YVF5 (space group C2/c) by r2SCAN+U → one-dimensional rms displacement of Y atoms at 298 K 0.076 Å, one-dimensional rms displacement of V atoms at 298 K 0.076 Å, one-dimensional rms displacement of F atoms at 298 K 0.133 Å
orthorhombic Mg₂AlO₅B (space group Pbam, #55) by r2SCAN → one-dimensional rms displacement of Mg atoms at 298 K 0.065 Å, one-dimensional rms displacement of Al atoms at 298 K 0.060 Å, one-dimensional rms displacement of B atoms at 298 K 0.061 Å, one-dimensional rms displacement of O atoms at 298 K 0.064 Å
hexagonal Sr₅O₁₃P₃ (space group P6₃/m, #176) by r2SCAN → one-dimensional rms displacement of Sr atoms at 298 K 0.090 Å, one-dimensional rms displacement of P atoms at 298 K 0.074 Å, one-dimensional rms displacement of O atoms at 298 K 0.118 Å
monoclinic C₄H₄BrCsN₂O₃ (space group P2₁/c, #14) by r2SCAN+rVV10 → one-dimensional rms displacement of Cs atoms at 298 K 0.160 Å, one-dimensional rms displacement of C atoms at 298 K 0.153 Å, one-dimensional rms displacement of O atoms at 298 K 0.182 Å, one-dimensional rms displacement of N atoms at 298 K 0.159 Å, one-dimensional rms displacement of H atoms at 298 K 0.213 Å, one-dimensional rms displacement of Br atoms at 298 K 0.167 Å
orthorhombic ZnCu₂O₃ (space group Pmmn, #59) by r2SCAN → one-dimensional rms displacement of Cu atoms at 298 K 0.086 Å, one-dimensional rms displacement of Zn atoms at 298 K 0.095 Å, one-dimensional rms displacement of O atoms at 298 K 0.092 Å
rhombohedral TiSb₃S₈ (space group R3̄m, #166) by r2SCAN+rVV10 → one-dimensional rms displacement of Ti atoms at 298 K 0.114 Å, one-dimensional rms displacement of Sb atoms at 298 K 0.105 Å, one-dimensional rms displacement of S atoms at 298 K 0.112 Å
orthorhombic SrBaSi (space group Pnma, #62) by r2SCAN → one-dimensional rms displacement of Ba atoms at 298 K 0.134 Å, one-dimensional rms displacement of Sr atoms at 298 K 0.147 Å, one-dimensional rms displacement of Si atoms at 298 K 0.134 Å
orthorhombic CdMg₃O₄ (space group Pmmm, #47) by r2SCAN → one-dimensional rms displacement of Mg atoms at 298 K 0.072 Å, one-dimensional rms displacement of Cd atoms at 298 K 0.063 Å, one-dimensional rms displacement of O atoms at 298 K 0.073 Å
Ba3CrNb2O9 (space group P-3m1) by r2SCAN+U → one-dimensional rms displacement of Ba atoms at 298 K 0.072 Å, one-dimensional rms displacement of Cr atoms at 298 K 0.055 Å, one-dimensional rms displacement of Nb atoms at 298 K 0.053 Å, one-dimensional rms displacement of O atoms at 298 K 0.075 Å
monoclinic GaSrSbO₅ (space group C2/c, #15) by r2SCAN → one-dimensional rms displacement of Sr atoms at 298 K 0.101 Å, one-dimensional rms displacement of Ga atoms at 298 K 0.069 Å, one-dimensional rms displacement of Sb atoms at 298 K 0.059 Å, one-dimensional rms displacement of O atoms at 298 K 0.087 Å
monoclinic NaCaSiO₄H (space group P2₁, #4) by r2SCAN → one-dimensional rms displacement of Na atoms at 298 K 0.140 Å, one-dimensional rms displacement of Ca atoms at 298 K 0.082 Å, one-dimensional rms displacement of H atoms at 298 K 0.138 Å, one-dimensional rms displacement of Si atoms at 298 K 0.072 Å, one-dimensional rms displacement of O atoms at 298 K 0.098 Å
tetragonal MnRb₂H₅ (space group P4/mmm, #123) by r2SCAN → one-dimensional rms displacement of Rb atoms at 298 K 0.166 Å, one-dimensional rms displacement of Mn atoms at 298 K 0.121 Å, one-dimensional rms displacement of H atoms at 298 K 0.191 Å